DFT results

titanium ruthenium carbide (TiRu3C) (space group Pm-3m, #221); r2SCAN; G: 181 GPa; tensile modulus: 449 GPa
CaAg2Sn intermetallic (space group Fm-3m, #225); r2SCAN; G: 19.4 GPa; tensile modulus: 52.8 GPa; Poisson's ratio (μ): 0.36; ρ: 7.24 g/cc; hydrostatic bulk modulus: 64.4 GPa; universal anisotropy index A^U: 4.8
manganese aluminum carbide (Mn3AlC) (space group Pm-3m, #221); r2SCAN; G: 78.0 GPa; tensile modulus: 192 GPa; Poisson's ratio (μ): 0.23; ρ: 5.46 g/cc; hydrostatic bulk modulus: 118 GPa; universal anisotropy index A^U: 0.39
La3Pt7Au2 intermetallic (space group R-3m, #166); r2SCAN; G: 50.0 GPa; tensile modulus: 136 GPa; Poisson's ratio (μ): 0.36; ρ: 15.2 g/cc; hydrostatic bulk modulus: 158 GPa; universal anisotropy index A^U: 0.55
barium vanadium fluoride (BaVF7) (space group P21/m, #11); r2SCAN; G: 22.2 GPa; tensile modulus: 56.9 GPa; Poisson's ratio (μ): 0.28; ρ: 4.36 g/cc; hydrostatic bulk modulus: 42.2 GPa; universal anisotropy index A^U: 0.77
Na2SbB3O8 (space group P21/c); r2SCAN; G: 35.6 GPa; tensile modulus: 86.2 GPa; Poisson's ratio (μ): 0.21; ρ: 3.53 g/cc; hydrostatic bulk modulus: 41.6 GPa; universal anisotropy index A^U: 2.6
Pd4ZnAl3 intermetallic (space group R-3m, #166); r2SCAN; G: 52.2 GPa; tensile modulus: 142 GPa; Poisson's ratio (μ): 0.36; ρ: 8.40 g/cc; hydrostatic bulk modulus: 167 GPa; universal anisotropy index A^U: 2.4
zirconium nickel antimonide (Zr3Ni3Sb4) (space group I-43d, #220); r2SCAN; G: 69.0 GPa; tensile modulus: 176 GPa; Poisson's ratio (μ): 0.27; ρ: 8.28 g/cc; hydrostatic bulk modulus: 128 GPa; universal anisotropy index A^U: 0.03
TaVO4 (space group Cmmm); r2SCAN+U; G: 101 GPa; tensile modulus: 263 GPa; Poisson's ratio (μ): 0.31; ρ: 7.36 g/cc; hydrostatic bulk modulus: 220 GPa; universal anisotropy index A^U: 1.7
Sr2Pd2Sb (space group C2/c); r2SCAN+rVV10; G: 27 GPa; tensile modulus: 71 GPa
Ta12Al intermetallic (space group R-3m, #166); r2SCAN; G: 52 GPa; tensile modulus: 144 GPa
BaSrMnZn2As2O2 (space group I4mm, #107); r2SCAN; G: 43.0 GPa; tensile modulus: 107 GPa; Poisson's ratio (μ): 0.25; ρ: 5.90 g/cc; hydrostatic bulk modulus: 66.4 GPa; universal anisotropy index A^U: 0.41
C14H8Li2O4 (space group P21/c, #14); r2SCAN+rVV10; G: 11.4 GPa; tensile modulus: 30.7 GPa; Poisson's ratio (μ): 0.35; ρ: 1.62 g/cc; hydrostatic bulk modulus: 18.0 GPa; universal anisotropy index A^U: 12
C2H10Ce2F10N2 (space group C2/c, #15); r2SCAN+rVV10; G: 22.1 GPa; tensile modulus: 58.8 GPa; Poisson's ratio (μ): 0.33; ρ: 3.68 g/cc; hydrostatic bulk modulus: 51.8 GPa; universal anisotropy index A^U: 1.8
HgGa2GeAs4 (space group I-42m); r2SCAN+rVV10; G: 39 GPa; tensile modulus: 99 GPa
Lu2Fe3Ru intermetallic (space group P63/mmc, #194); r2SCAN; G: 48 GPa; tensile modulus: 127 GPa
Y4Zn3Al intermetallic (space group Pmmm, #47); r2SCAN; G: 41.8 GPa; tensile modulus: 103 GPa; Poisson's ratio (μ): 0.24; ρ: 5.25 g/cc; hydrostatic bulk modulus: 65.6 GPa; universal anisotropy index A^U: 0.84
titanium molybdenum carbide (Ti3MoC4) (space group P63/mmc, #194); r2SCAN; G: 212 GPa; tensile modulus: 511 GPa
Sc2NiIrGa4 intermetallic (space group Amm2, #38); r2SCAN; G: 54.3 GPa; tensile modulus: 142 GPa; Poisson's ratio (μ): 0.31; ρ: 8.01 g/cc; hydrostatic bulk modulus: 125 GPa; universal anisotropy index A^U: 1.1
lanthanum nickel indium boride (La4Ni2InB6) (space group R-3m, #166); r2SCAN; G: 71 GPa; tensile modulus: 168 GPa
cesium molybdenum bromide (CsMoBr6) (space group C2/c, #15); r2SCAN+U+rVV10; G: 8.2 GPa; tensile modulus: 20.9 GPa; Poisson's ratio (μ): 0.27; ρ: 4.65 g/cc; hydrostatic bulk modulus: 15.4 GPa; universal anisotropy index A^U: 0.15
Ag5In2F12 (space group C2/m); r2SCAN; G: 8.4 GPa; tensile modulus: 23.6 GPa; Poisson's ratio (μ): 0.40; ρ: 5.71 g/cc; hydrostatic bulk modulus: 22.9 GPa; universal anisotropy index A^U: 16
HfGa2Al intermetallic (space group I-4m2, #119); r2SCAN; G: 86.6 GPa; tensile modulus: 208 GPa; Poisson's ratio (μ): 0.20; ρ: 8.51 g/cc; hydrostatic bulk modulus: 115 GPa; universal anisotropy index A^U: 0.57
Ca2MgSbN (space group P4/mmm, #123); r2SCAN; G: 56.8 GPa; tensile modulus: 133 GPa; Poisson's ratio (μ): 0.17; ρ: 3.86 g/cc; hydrostatic bulk modulus: 67.9 GPa; universal anisotropy index A^U: 0.22